First-principles data

compound; symmetry; functional; remark; magnetic moment [μB per formula unit]
CuCa; Cmcm; r2SCAN meta-GGA; -; 0.00
CrTa2Hf3N6; P3m1; SOGGA; another spin order may be lower; 2.16
WNF; I41/a; r2SCAN meta-GGA; -; 0.00
Cu2SiO3; Immm; r2SCAN meta-GGA; -; 0.00